When Fm-3m CdF2 (110) covered by Fd-3m La2Hf2O7 (110) is calculated with r2SCAN+rVV10 with HSE06 band edges, the barrier height for holes going from the film to the substrate is 2.58 eV and the barrier height for electrons going from the substrate to the film is 3.26 eV.
When rhombohedral MnGe6Se8 [R-3] is calculated with r2SCAN+rVV10, the net moment μ_net of the free-standing layer is 3 μB per formula unit, the geometric thickness of one layer (without vdW radii) is 2.82 angstrom, the relaxation strain of the exfoliated layer is -0.4 %, the interlayer spacing in the crystal is 5.18 angstrom and the d_min (interlayer, atom to atom) is 3.55 angstrom.
We ran r2SCAN on a dilute Sc impurity in MnP-type NiGe and found that its E_sol(Sc_Ge) is -0.68 eV, its solution energy of Sc on the Ge site at saturation is 1.45 eV, its volume change per Sc atom substituting for Ge is 4.3 Å3 and its Sc–vacancy binding energy for Sc on the Ge site is 0.79 eV.
We ran r2SCAN+SOC on trigonal AuPbAs [P3m1] (remark: doubtful) and found that its Fermi velocity averaged over the Fermi surface is 9.305 10⁵ m/s.
We ran r2SCAN+rVV10 on an orthorhombic Hg2CdSe2S(0 0 1) slab [Cmc2_1] (outermost layer half a layer of Cd, subsurface Se2S and, on the other side, outermost layer half a layer of Cd, subsurface 2 Hg) and found that its average surface energy of the two slab faces is 0.53 J m⁻² and its directionally averaged mean tensile surface stress f is 0.2 N/m.
We ran HSE06 on the complex formed by an In-for-Sn substitution and an In-for-Sn substitution in α-SnO and found that its pair binding energy (p-type limit, E_F = E_v, isolated defects minus complex) is 0.63 eV, its pair binding energy (E_F = E_v + E_g/2, isolated defects minus complex) is 0.01 eV, its pair binding energy (n-type limit, E_F = E_c, isolated defects minus complex) is -0.17 eV and its pair binding energy (neutral pair from neutral constituents, isolated defects minus complex) is 0.63 eV.
When a triclinic Be2V2O7(0 0 1) slab [P-1] is calculated with r2SCAN+rVV10, the E_vac − E_VBM (semilocal DFT) is 8.43 eV and the surface electron affinity χ from a semilocal functional is 6.68 eV.
When orthorhombic La2PdPtZn4 [Amm2] is calculated with r2SCAN, the C11 is 90.5 GPa, the C12 is 92.3 GPa, the C13 is 42.6 GPa, the C22 is 136 GPa, the C23 is 65.5 GPa and the C33 is 136 GPa.
When BaTiS4 [C2/c] is calculated with PET-MAD-S 1.6 (machine-learned potential) (remark: without LO-TO splitting), the highest Γ-point phonon frequency is 513 cm⁻¹.
When hole-type charge carriers in triclinic K2GeSe3 [P-1] is calculated with r2SCAN+SOC, the Seebeck coefficient α for a doping density of 1e+18/cm³ at 900 K is 793 μV/K, the Seebeck coefficient α for a doping density of 1e+19/cm³ at 900 K is 595 μV/K, the Seebeck coefficient α for a doping density of 1e+20/cm³ at 900 K is 396 μV/K and the Seebeck coefficient α for a doping density of 1e+21/cm³ at 900 K is 197 μV/K.
When orthorhombic RbSrPdF6 [Imma] is calculated with r2SCAN, the energy above the convex hull is 46 meV atom⁻¹, the cohesive energy of the solid is 4.10 eV atom⁻¹ and the density ρ is 4.16 g/cm^3.
When monoclinic Cs2Na3TlO4 [P2_1/c] is calculated with HSE06, the theoretical band-gap energy is 2.9 eV.